DFT results

film of YPt2(100) on MoO3(100) | r2SCAN+rVV10 | minimum interfacial distance: 2.16 Å | interface dipole potential step ΔV: -3.24 eV
film of YRh2(110) on AlP(110) | r2SCAN+rVV10 | minimum interfacial distance: 2.23 Å | interface dipole potential step ΔV: -0.56 eV
film of HfSi(110) on LiRhO2(0001) | r2SCAN+rVV10 | minimum interfacial distance: 2.17 Å | interface dipole potential step ΔV: 2.21 eV
film of NiS(10-11) on RbPrSe2(10-14) | r2SCAN+rVV10 | minimum interfacial distance: 2.36 Å | interface dipole potential step ΔV: 1.68 eV
film of MgGeAs2(001) on ZnTe(100) | r2SCAN+rVV10 | minimum distance across the interface: 2.41 Å
Pnma TiB(101) on P42/n Ag4SiO4(101) | r2SCAN+rVV10 | minimum interfacial distance: 2.01 Å | interface dipole potential step ΔV: -0.81 eV
film of Nb3Te(100) on Ba2HfS4(001) | r2SCAN+rVV10 | minimum interfacial distance: 2.40 Å | interface dipole potential step ΔV: 1.33 eV
Fd-3m NdPt2(110) on Fm-3m CeO2(110) | r2SCAN+rVV10 | minimum interfacial distance: 2.23 Å | interface dipole potential step ΔV: -0.316 eV
film of CoSi(110) on PbTi3O7(100) | r2SCAN+rVV10 | minimum interfacial distance: 1.67 Å | interface dipole potential step ΔV: 1.71 eV
film of MgPd(110) on GaGeTe(0001) | r2SCAN+rVV10 | minimum interfacial distance: 2.69 Å | interface dipole potential step ΔV: 0.14 eV
film of NbAs(101) on LuPO4(100) | r2SCAN+rVV10 | minimum interfacial distance: 2.23 Å | interface dipole potential step ΔV: 0.28 eV
film of TaP(001) on BaSnO3(110), fit 3 | r2SCAN+rVV10 | minimum interfacial distance: 1.84 Å | interface dipole potential step ΔV: 0.590 eV
film of Co2MnSi(110) on Ba2MgWO6(110) | r2SCAN+rVV10 | minimum interfacial distance: 1.75 Å | interface dipole potential step ΔV: 1.74 eV
Pm-3m YPt3(110) on F-43m InSb(110) | r2SCAN+rVV10 | minimum interfacial distance: 2.54 Å | interface dipole potential step ΔV: 0.56 eV
film of cubic TaN(100) on RbDyS2(10-14) | r2SCAN+rVV10 | minimum interfacial distance: 2.31 Å | interface dipole potential step ΔV: 0.630 eV
film of Fe(100) on ZnF2(110) | r2SCAN+rVV10 | minimum interfacial distance: 1.96 Å | interface dipole potential step ΔV: -1.68 eV
film of NiSb2(110) on KPrTe2(0001) | r2SCAN+rVV10 | minimum interfacial distance: 3.30 Å | interface dipole potential step ΔV: 2.40 eV
film of Pm(0001) on BeO(11-20) | r2SCAN+rVV10 | minimum interfacial distance: 2.39 Å | interface dipole potential step ΔV: 0.206 eV
film of Zr(0001) on ZnSe(110) | r2SCAN+rVV10 | minimum interfacial distance: 2.69 Å | interface dipole potential step ΔV: 0.351 eV
film of Au(100) on YNiBi(100) | r2SCAN+rVV10 | minimum interfacial distance: 2.55 Å | interface dipole potential step ΔV: 1.55 eV
film of Au(110) on RbSmS2(10-14) | r2SCAN+rVV10 | minimum interfacial distance: 2.42 Å | interface dipole potential step ΔV: 1.81 eV
P3121 BiPO4(0001) on Fd-3m Si(111) | r2SCAN+rVV10 | minimum interfacial distance: 1.71 Å
film of NbAs(001) on YB12(100) | r2SCAN+rVV10 | minimum interfacial distance: 2.15 Å | work function difference (NbAs minus YB12): -0.78 eV
film of CuScS2(11-20) on Si(111) | r2SCAN+rVV10 | minimum interfacial distance: 2.21 Å
film of Mg(0001) on Ge2Sb2Te5(0001) | r2SCAN+rVV10 | minimum interfacial distance: 2.87 Å | interface dipole potential step ΔV: -0.35 eV
film of Hf3Ge(110) on rhombohedral MoS2(0001) | r2SCAN+rVV10 | minimum interfacial distance: 2.42 Å | interface dipole potential step ΔV: -1.03 eV
film of Sn(110) on Ba2NF(10-14) | r2SCAN+rVV10 | minimum interfacial distance: 2.15 Å | interface dipole potential step ΔV: 3.02 eV
film of In2O3(100) on Ca2V2O7(101) | r2SCAN+rVV10 | minimum interfacial distance: 2.04 Å
film of NbAs(001) on YCu5(10-10), fit 2 | r2SCAN+rVV10 | minimum interfacial distance: 2.48 Å
P-6m2 WN(0001) on Fddd Ag2SO4(001) | r2SCAN+rVV10 | minimum interfacial distance: 2.08 Å | interface dipole potential step ΔV: -0.03 eV
film of Hf3Te2(001) on TiPtGe(100) | r2SCAN+rVV10 | minimum interfacial distance: 2.64 Å | interface dipole potential step ΔV: -0.428 eV
film of GaP(100) on CuCl(100), fit 2 | r2SCAN+rVV10 | minimum distance across the interface: 2.16 Å